DFT results

- MgNi$_2$Bi$_4$ (No. 69): r2SCAN+rVV10 magnetic moment 0.00 μB/formula unit
- Ca2CrNbO6 (P21/c): r2SCAN+rVV10 (remark: not the ground state) magnetic moment 3.0 μB/formula unit
- CuClF$_{10}$ (No. 14): r2SCAN+rVV10 magnetic moment 0.00 μB/formula unit
- Sr$_3$BSbN$_2$ (No. 19): r2SCAN+rVV10 magnetic moment 0.00 μB/formula unit
- Ag$_4$ZrTe$_4$ (No. 10): r2SCAN+rVV10 magnetic moment 0.00 μB/formula unit
- CoPt$_8$ (No. 139): vdW-DF2 magnetic moment 3.92 μB/formula unit
- Np$_2$SbAs (No. 166): r2SCAN magnetic moment 7.94 μB/formula unit
- Cs$_2$RbKHf$_2$Mo$_2$N$_8$ (No. 29): HSE06 magnetic moment 0.00 μB/formula unit
- SrLaNiRuO$_6$ (No. 7): r2SCAN magnetic moment 0.00 μB/formula unit
- Ti$_2$V$_3$P$_5$ (No. 51): r2SCAN+rVV10 magnetic moment 0.00 μB/formula unit
- Fe$_2$NiB$_3$ (No. 63): PBE (remark: another spin order may be lower) magnetic moment 1.41 μB/formula unit
- MoMnRhSi (F-43m): r2SCAN magnetic moment 2.1 μB/formula unit
- NbCo$_2$Pt (No. 139): r2SCAN magnetic moment 0.00 μB/formula unit
- Fe$_2$InB$_2$ (No. 65): r2SCAN magnetic moment 0.00 μB/formula unit
- NaAg5Se (P4/nmm): r2SCAN+rVV10 magnetic moment 0.00 μB/formula unit
- FePd2Co3Ni3 (P31m): optB88-vdW (remark: another spin order may be lower) magnetic moment 10.16 μB/formula unit
- barium gold telluride (Ba₄AuTe₃) (Pmmm, #47): r2SCAN+rVV10 magnetic moment 0.84 μB/formula unit
- Na$_2$BeSi$_2$O$_6$ (No. 121): r2SCAN magnetic moment 0.00 μB/formula unit
- rhombohedral BiFeO$_3$ (No. 161): HISS magnetic moment 0.00 μB/formula unit
- scheelite-type CsTcO4 (I41/a): r2SCAN magnetic moment 0.00 μB/formula unit
- ZrAs (P63/mmc): PBE magnetic moment 0.00 μB/formula unit
- LiIO4 (P2/c): rev-vdW-DF2 magnetic moment 0.00 μB/formula unit
- GaNb$_3$N$_6$ (No. 146): r2SCAN magnetic moment 0.00 μB/formula unit
- TiW2O8 (C2/c): r2SCAN+rVV10 magnetic moment 0.00 μB/formula unit
- InCrF5 (C2/c): r2SCAN+U+rVV10 (remark: the magnetic order is undecided) magnetic moment 4.00 μB/formula unit
- Cd$_3$CoSe$_2$S$_2$ (No. 38): r2SCAN (remark: another spin order may be lower) magnetic moment 3.00 μB/formula unit
- Sr9Ga20O34Cl10 (P-3): r2SCANh magnetic moment 0.00 μB/formula unit
- L21 TaCo$_2$Al: r2SCAN+SOC magnetic moment 2.0 μB/formula unit
- LaCo2Se2 (I4/mmm): r2SCAN magnetic moment 0.00 μB/formula unit
- Zn$_3$Fe$_2$SiS$_8$ (No. 4): r2SCAN magnetic moment 0.00 μB/formula unit
- Sc$_3$TlO (No. 221): r2SCAN+rVV10 magnetic moment 0.00 μB/formula unit
- CsBeVS$_3$ (No. 62): r2SCAN (remark: the magnetic order is undecided) magnetic moment 2.00 μB/formula unit